{"compound": "SrCuO2", "system": "(100)-oriented film, ≈9 Å thick, Cu → Zn substitution at the outermost Cu sites", "method": "PBEsol+DMFT", "electronic heat capacity coefficient γ [mJ/(mol K²)]": 1.716}
{"compound": "ZrTi2CuCd2", "space_group": "I4/mmm, tetragonal", "system": "same cell size and shape as ZrTi2CuIn2", "method": "PBEsol+DMFT", "electronic heat capacity coefficient γ [mJ/(mol K²)]": 28.566}
{"compound": "Ca2Co3P", "space_group": "R-3m", "method": "PBEsol+DMFT", "electronic heat capacity coefficient γ [mJ/(mol K²)]": 33.162}
{"compound": "AlNi2Cu5", "space_group": "C2/m, monoclinic", "method": "PBEsol+DMFT", "electronic heat capacity coefficient γ [mJ/(mol K²)]": 9.024}
{"compound": "Nb2TaIrO8", "space_group": "Imm2", "method": "PBEsol+DMFT", "electronic heat capacity coefficient γ [mJ/(mol K²)]": 10.84}
{"compound": "Ta3Co7FeAl", "space_group": "P3m1", "method": "PBEsol+DMFT", "electronic heat capacity coefficient γ [mJ/(mol K²)]": 77.65}
{"compound": "Pt3Pd(0001)", "space_group": "P63/mmc, hexagonal", "system": "slab thickness = 4.6 Å", "method": "PBEsol+DMFT", "electronic heat capacity coefficient γ [mJ/(mol K²)]": 14.072}
{"compound": "La3Fe2O3P2", "space_group": "I4/mmm, tetragonal", "method": "PBEsol+DMFT", "electronic heat capacity coefficient γ [mJ/(mol K²)]": 14.32}
{"compound": "Hf2CrIn", "space_group": "P4/mmm, tetragonal", "method": "PBEsol+DMFT", "electronic heat capacity coefficient γ [mJ/(mol K²)]": 7.568}
{"compound": "Ti5NbCo4(110)", "space_group": "P4/mmm, tetragonal", "system": "slab thickness = 6.3 Å", "method": "PBEsol+DMFT", "electronic heat capacity coefficient γ [mJ/(mol K²)]": 35.46}
{"compound": "ZrTiAg2Cu2In2", "space_group": "P-4m2, tetragonal", "method": "PBEsol+DMFT", "electronic heat capacity coefficient γ [mJ/(mol K²)]": 10.712}
{"compound": "Co2Fe", "space_group": "C2/c, monoclinic", "system": "uniaxial strain ε = +1.2% along [010]", "method": "PBEsol+DMFT", "electronic heat capacity coefficient γ [mJ/(mol K²)]": 34.35}
{"compound": "MgMoIr2", "space_group": "P4/mmm, tetragonal", "method": "PBEsol+DMFT", "electronic heat capacity coefficient γ [mJ/(mol K²)]": 5.444}
{"compound": "FeCoSe3", "space_group": "Cmc21, orthorhombic", "method": "PBEsol+DMFT", "electronic heat capacity coefficient γ [mJ/(mol K²)]": 10.285}
{"compound": "VMnIrRh", "space_group": "Pmmm, orthorhombic", "method": "PBEsol+DMFT", "electronic heat capacity coefficient γ [mJ/(mol K²)]": 32.996}
{"compound": "Ca2RhAgN", "space_group": "P4/mmm", "method": "PBEsol+DMFT", "electronic heat capacity coefficient γ [mJ/(mol K²)]": 4.905}
{"compound": "Ti2Pt6B", "space_group": "Fm-3m, cubic", "method": "PBEsol+DMFT", "electronic heat capacity coefficient γ [mJ/(mol K²)]": 55.044}
{"compound": "RuSF", "space_group": "P3m1", "method": "PBEsol+DMFT", "electronic heat capacity coefficient γ [mJ/(mol K²)]": 10.950}
{"compound": "Hf6CrPb2", "space_group": "P-62m, hexagonal", "method": "PBEsol+DMFT", "electronic heat capacity coefficient γ [mJ/(mol K²)]": 17.280}
{"compound": "NbRh2Al3", "space_group": "P4/mmm, tetragonal", "system": "(001) plane strained biaxially by -2%", "method": "PBEsol+DMFT", "electronic heat capacity coefficient γ [mJ/(mol K²)]": 6.210}
{"compound": "Cr2AlB", "space_group": "P63/mmc", "system": "-1.6% uniaxial strain along [11-20]", "method": "PBEsol+DMFT", "electronic heat capacity coefficient γ [mJ/(mol K²)]": 13.780}
{"compound": "ScPd3B", "space_group": "Pm-3m, cubic", "method": "PBEsol+DMFT", "electronic heat capacity coefficient γ [mJ/(mol K²)]": 6.180}
{"compound": "YPd2Si(10-10)", "space_group": "P63/mmc, hexagonal", "system": "slab thickness = 3.7 Å", "method": "PBEsol+DMFT", "electronic heat capacity coefficient γ [mJ/(mol K²)]": 5.520}
{"compound": "vanadium mononitride (VN)", "space_group": "P-62m, hexagonal", "method": "PBEsol+DMFT", "electronic heat capacity coefficient γ [mJ/(mol K²)]": 1.548, "expt.": "VN (B1, Fm-3m): Sommerfeld coefficient 8.6 mJ/(mol K²) (low-temperature specific heat)"}
{"compound": "Pt2Pd2In", "space_group": "Immm, orthorhombic", "method": "PBEsol+DMFT", "electronic heat capacity coefficient γ [mJ/(mol K²)]": 6.930}
{"compound": "CrCo8", "space_group": "I4/mmm, tetragonal", "system": "uniaxial strain ε = +1.6% along [100]", "method": "PBEsol+DMFT", "electronic heat capacity coefficient γ [mJ/(mol K²)]": 72.432}
{"compound": "TiCo3", "space_group": "R-3m, rhombohedral", "system": "same cell size and shape as WCo3", "method": "PBEsol+DMFT", "electronic heat capacity coefficient γ [mJ/(mol K²)]": 24.568}
{"compound": "Co3Zn(11-20)", "space_group": "R-3m, rhombohedral", "system": "slab thickness = 3.8 Å", "method": "PBEsol+DMFT", "electronic heat capacity coefficient γ [mJ/(mol K²)]": 97.76}
{"compound": "ScTiMn4", "space_group": "F-43m, cubic", "system": "(111) plane strained biaxially by -1%", "method": "PBEsol+DMFT", "electronic heat capacity coefficient γ [mJ/(mol K²)]": 38.784}
{"compound": "NbCo2Si", "space_group": "Fm-3m, cubic", "method": "PBEsol+DMFT", "electronic heat capacity coefficient γ [mJ/(mol K²)]": 26.552}
{"compound": "Nb3WO8", "space_group": "Pm-3m", "system": "+1.6% uniaxial strain along [111]", "method": "PBEsol+DMFT", "electronic heat capacity coefficient γ [mJ/(mol K²)]": 115.46}
{"compound": "VAl", "space_group": "Cmmm, orthorhombic", "method": "PBEsol+DMFT", "electronic heat capacity coefficient γ [mJ/(mol K²)]": 3.994}